First-principles data

Q: What does r2SCAN give for Mg8Ni2Rh [C2/m]?
A: The σ_abs/V for a small spherical nanoparticle in water at λ = 400–700 nm is 14 μm²/μm³ and the σ_abs/V for a small spherical nanoparticle in water at λ = 700–1350 nm is 5.8 μm²/μm³.

Task: estimate the r2SCAN result for Cu4Zn3Ga [P4/mmm].
Answer: σ_abs/V for a small spherical nanoparticle in water at λ = 400–700 nm 19 μm²/μm³ and σ_abs/V for a small spherical nanoparticle in water at λ = 700–1350 nm 1.5 μm²/μm³

Q: What does r2SCAN give for Ti2NiRu [P4/mmm]?
A: The σ_abs/V for a small spherical nanoparticle in water at λ = 400–700 nm is 8.1 μm²/μm³ and the σ_abs/V for a small spherical nanoparticle in water at λ = 700–1350 nm is 5.6 μm²/μm³.

Q: What does r2SCAN give for Ta2MoAu [P4/mmm]?
A: The σ_abs/V for a small spherical nanoparticle in water at λ = 400–700 nm is 9.8 μm²/μm³ and the σ_abs/V for a small spherical nanoparticle in water at λ = 700–1350 nm is 5.5 μm²/μm³.

Task: estimate the r2SCAN result for Rh3Al4 [R-3m].
Answer: σ_abs/V for a small spherical nanoparticle in water at λ = 400–700 nm 24 μm²/μm³ and σ_abs/V for a small spherical nanoparticle in water at λ = 700–1350 nm 7.1 μm²/μm³

Q: What does r2SCAN give for Sr2LaAg6 [P6/mmm]?
A: The σ_abs/V for a small spherical nanoparticle in water at λ = 400–700 nm is 34 μm²/μm³ and the σ_abs/V for a small spherical nanoparticle in water at λ = 700–1350 nm is 6.8 μm²/μm³.

Task: estimate the r2SCAN result for Ta3Nb3Ir2 [Pmm2].
Answer: σ_abs/V for a small spherical nanoparticle in water at λ = 400–700 nm 9.2 μm²/μm³ and σ_abs/V for a small spherical nanoparticle in water at λ = 700–1350 nm 3.1 μm²/μm³

Task: estimate the r²SCAN+rVV10 result for InSn2Bi [Fm-3m].
Answer: σ_abs/V for a small spherical nanoparticle in water at λ = 400–700 nm 5.3 μm²/μm³ and σ_abs/V for a small spherical nanoparticle in water at λ = 700–1350 nm 1.5 μm²/μm³

Task: estimate the r2SCAN result for W2NiB2 [Immm].
Answer: σ_abs/V for a small spherical nanoparticle in water at λ = 400–700 nm 12 μm²/μm³ and σ_abs/V for a small spherical nanoparticle in water at λ = 700–1350 nm 4.4 μm²/μm³

Task: estimate the r2SCAN result for ScMn3C2 [Amm2].
Answer: σ_abs/V for a small spherical nanoparticle in water at λ = 400–700 nm 14 μm²/μm³ and σ_abs/V for a small spherical nanoparticle in water at λ = 700–1350 nm 4.8 μm²/μm³

Q: What does r2SCAN give for Pd4Zn3 [R-3]?
A: The σ_abs/V for a small spherical nanoparticle in water at λ = 400–700 nm is 22 μm²/μm³ and the σ_abs/V for a small spherical nanoparticle in water at λ = 700–1350 nm is 5.2 μm²/μm³.

Q: What does r2SCAN give for Dy4Ni13C4 [Cmmm]?
A: The σ_abs/V for a small spherical nanoparticle in water at λ = 400–700 nm is 18 μm²/μm³ and the σ_abs/V for a small spherical nanoparticle in water at λ = 700–1350 nm is 5.7 μm²/μm³.

Q: What does r2SCAN give for WFe3 [P4/mmm]?
A: The σ_abs/V for a small spherical nanoparticle in water at λ = 400–700 nm is 11 μm²/μm³ and the σ_abs/V for a small spherical nanoparticle in water at λ = 700–1350 nm is 4.3 μm²/μm³.

Task: estimate the r2SCAN result for Pt6InGe [P4/mmm].
Answer: σ_abs/V for a small spherical nanoparticle in water at λ = 400–700 nm 8.9 μm²/μm³ and σ_abs/V for a small spherical nanoparticle in water at λ = 700–1350 nm 2.2 μm²/μm³

Q: What does r2SCAN give for Zr3CuS [Cmcm]?
A: The σ_abs/V for a small spherical nanoparticle in water at λ = 400–700 nm is 18 μm²/μm³ and the σ_abs/V for a small spherical nanoparticle in water at λ = 700–1350 nm is 5.5 μm²/μm³.

Q: What does r2SCAN give for Zr5Ga2C3 [R-3m]?
A: The σ_abs/V for a small spherical nanoparticle in water at λ = 400–700 nm is 15 μm²/μm³ and the σ_abs/V for a small spherical nanoparticle in water at λ = 700–1350 nm is 6.1 μm²/μm³.